MnFeIr4Co2 (Pmmm), 1 + 1 superlattice by hybrid DFT (HSE06) -> density of states within about 0.4 eV of the Fermi level 0.622 states/eV per atom, spin polarisation near the Fermi level 18.42 %, largest spin moment on one atom 3.553 μB
BaSrRuO4 (I4mm) by DFT (r2SCAN) -> electrons per atom (filled shells, Ba 5p) 5.8, band centre from the Fermi level (filled shells, Ba 5p) -11.97 eV, electrons per atom (filled shells, Ru 4d) 5.9, band centre from the Fermi level (filled shells, Ru 4d) -3.89 eV, electrons per atom (filled shells, O 2p) 5.1, band centre from the Fermi level (filled shells, O 2p) -3.69 eV
La3RhAg2 (Cmmm) by DFT (r2SCAN) -> colour CIELAB (L*) 77, colour CIELAB (a*) -5, colour CIELAB (b*) 1, colour CIELAB (C*) 5
V5Cr (Cmmm) by DFT (r2SCAN) -> largest atomic moment 1.11 μB, magnetisation 0.18 T, size of the spin polarisation at Fermi level 3 %, lead of parallel spins over the best other order -13 meV per magnetic atom
La(BF4)3 (P63/m) by DFT (r2SCAN) -> shear modulus 10.1 GPa, Young's modulus 26.0 GPa, Poisson ratio 0.29, density 3.13 g/cm³, hydrostatic bulk modulus 17.2 GPa, universal anisotropy index 3.3
pyrite-type lead dioxide by HSE06 with spin–orbit coupling (remark: Its coefficient falls faster with doping than any band allows, so the sums have failed) -> undoped carriers of each sign (300 K) 1.7e+19 per cm³, undoped carriers of each sign (600 K) 3.7e+19 per cm³, undoped carriers of each sign (900 K) 6.6e+19 per cm³
KAgPaSe3 (Cmcm) by r2SCAN+rVV10 -> mean electron effective mass 6.00 m_e
Mg2In (P-62m) by DFT (r2SCAN) -> states at the Fermi level 0.32 per eV per atom
Ti2Au8Zn (C2/m) by DFT (r2SCAN) -> permittivity at 633 nm (ε1) 4.4, permittivity at 633 nm (ε2) 21
beta-BaHf(PO4)2, N substituting for O (N(O)), site 6i at 0.18 0.82 0.33, in the growth that favours it most by r2SCAN with HSE06 band edges (remark: The perfect crystal gains by a distortion that a defect or a carrier set off in another calculation, so it is probably unstable at 0 K, and these numbers are for the undistorted form) -> formation energy with Fermi level at valence band top (charge 0) 2.44 eV, formation energy with Fermi level at valence band top (charge -1) 4.93 eV
calcium selenide (P63/mmc) by DFT (r2SCAN) -> formation energy -2.2 eV/atom; vs experiment: CaSe (Fm-3m): formation enthalpy -88 kcal/mol (298 K)
EuGa2Se4 (Fddd) by HSE06+D3 -> computed least direct gap 2.05 eV
BaMnAs (P4/nmm) by rev-vdW-DF2 -> lattice constant a 3.928 Å, lattice constant c 10.22 Å, density 5.628 g/cm³, mean distance to the nearest neighbour 2.691 Å
K2Sc2PaSe6 (C2/m) by r2SCAN+rVV10 -> formation energy -1.8 eV/atom
Nb4GaC3 (P63/mmc) by DFT (r2SCAN) -> bulk modulus 231 GPa
NiCu3 (P2/m) by DFT (r2SCAN) -> interband ε2 (3 eV) 8.4, interband ε2 (5 eV) 5.7
YAu3Ga2 (C2/m), (001)-oriented surface by DFT (r2SCAN) -> surface energy 1.0 J/m2
Ca2Cu3AlGe4 (P-4m2), neutral antisite Ge on the Cu sublattice (Ge(Cu)) (8-fold site), 30-atom cell, from the pure elements by PET-OMat-S (machine-learned potential) -> formation energy 0.9 eV
DyCo3B2 (P6/mmm) by DFT (r2SCAN) -> permittivity at 633 nm (ε1) -0.67, permittivity at 633 nm (ε2) 21
SmOCl (P4/nmm) by DFT (r2SCAN) -> rms displacement along one axis at 298 K (Sm) 0.072 Å, rms displacement along one axis at 298 K (O) 0.079 Å, rms displacement along one axis at 298 K (Cl) 0.107 Å
AgRhSe4 (P2/m) by DFT (r2SCAN) -> reflectance (450 nm) 45 %, reflectance (550 nm) 48 %, reflectance (633 nm) 51 %, reflectance (650 nm) 52 %
Na3AlP2 (Ibam) by DFT (r2SCAN) -> rms displacement along one axis (Na, 0 K) 7.8 pm, rms displacement along one axis (Na, 300 K) 16.9 pm, rms displacement along one axis (Al, 0 K) 5.3 pm, rms displacement along one axis (Al, 300 K) 9.9 pm, rms displacement along one axis (P, 0 K) 5.5 pm, rms displacement along one axis (P, 300 K) 10.7 pm
MgCl2·4H2O (Pbcn) by hybrid DFT (HSE06) -> computed least direct gap 6.96 eV, computed band gap with spin-orbit coupling 6.96 eV
NaSmP2S6 (P21/c) by PBE0 (remark: 4f levels left out) -> computed band gap 4.6 eV
orthorhombic lanthanum lutetium oxide by MACE-MPA-0 (machine-learned potential) (remark: without LO-TO splitting) -> highest zone-center phonon frequency 602 cm-1
indium tungstate (Pbcn) by DFT (r2SCAN) -> mean Bader charge (In) 2.15 e, mean Bader charge (W) 3.01 e, mean Bader charge (O) -1.11 e
palladium dioxide (Pnnm) by rev-vdW-DF2 -> formation energy -0.5 eV/atom
NiAl(110)/Ge2Sb2Te5(0001) Schottky contact by r2SCAN+rVV10 with HSE06 band edges (remark: this method failed a lab check: a barrier's change between two metals on one substrate) -> electron barrier 0.03 eV, hole barrier 0.31 eV
hexagonal gallium(III) sulfide (P61), +2% biaxial strain in the (0001) plane, other dimensions held by DFT (PBEsol) -> lowest optical phonon at the zone centre (negative if imaginary) 42.48 cm⁻¹, mean electronic relative permittivity 6.085, long-wavelength refractive index (mean over directions) 2.467, birefringence (extraordinary less ordinary index) 0.041; vs experiment: unstrained Ga2S3 (β, monoclinic, Cc): size of the birefringence 0.0239 (single crystal); unstrained Ga2S3 (γ, F-43m): electronic permittivity 5.8 (298 K, infrared reflectivity)
Pd5Cu (C2/m) by DFT (r2SCAN) (remark: metallic, and in good metals electrons carry most of the heat) -> bulk over shear modulus 3.24, longitudinal sound speed 4.72 km/s, transverse sound speed 2.21 km/s, mean sound speed 2.49 km/s, Debye temperature 304 K, minimum lattice thermal conductivity 0.86 W/(m K)
K2SnI6 (I4/m) by r2SCAN+rVV10 -> formation energy -1.0 eV/atom
ordered In4.5Ga0.5Bi (P4/mmm) by DFT (r2SCAN) -> width of hyperbolic range 0.00 eV, mean interband ε2 from 800 to 2500 nm 84